DFT results

- orthorhombic TiWPtAl5 (#25): DFT (PBEsol) volume of the conventional unit cell 120.0 Å³, number of atoms in the cell 8, volume per atom 15.00 Å³
- orthorhombic lithium cuprate (#71): DFT (LDA) volume of the conventional unit cell (Z = 2) 92.88 Å³
- tetragonal CaAg2Si2 (#139): SevenNet-0 (machine-learned potential) volume of the conventional unit cell (10 atoms) 195.2 Å³
- tetragonal Hf2GeSiO8 (#119): DFT (PBEsol) volume of the conventional unit cell 268.6 Å³, number of atoms in the cell 24
- cubic ZnHg3Te4 (#215): MACE-MPA-0 (machine-learned potential) volume of the conventional unit cell (8 atoms) 281.3 Å³, volume per atom 35.17 Å³
- orthorhombic NaZnAs (#62): r2SCAN+rVV10 volume of the conventional unit cell 227.4 Å³, number of atoms in the cell 12
- orthorhombic Sr3HfPb2O9 (#65): SevenNet-0 (machine-learned potential) volume of the conventional unit cell (30 atoms) 458.0 Å³
- RbAlH4 (I-4m2): MACE-MPA-0 (machine-learned potential) volume of the conventional unit cell 206.1 Å³, number of formula units Z 2, volume per atom 17.18 Å³
- orthorhombic Pt2CuLi (#47): DFT (r2SCAN) volume of the conventional unit cell 54.00 Å³, number of atoms in the cell 4
- tetragonal Pd2Au2Zn (#139): DFT (r2SCAN) volume of the conventional unit cell 155.5 Å³, number of atoms in the cell 10
- hexagonal ThBeSi (#194): r2SCAN+rVV10 volume of the conventional unit cell 113.7 Å³, number of atoms in the cell 6, volume per atom 18.95 Å³
- VSiSb (P4/nmm): DFT (r2SCAN) volume of the conventional unit cell (Z = 2) 97.92 Å³, volume per atom 16.32 Å³